Calculated properties

With r2SCAN meta-GGA, we obtain for CaY3Ag4 intermetallic (space group P4/mmm) a nearest neighbours (Y–Ag) of 3.09 Å and a nearest neighbours (Ca–Ag) of 3.25 Å.

With r2SCAN meta-GGA, we obtain for the copper tantalum sulfide CuTaS2 (space group P6_3/mmc) a nearest neighbours (Cu–S) of 2.15 Å and a nearest neighbours (Ta–S) of 2.47 Å.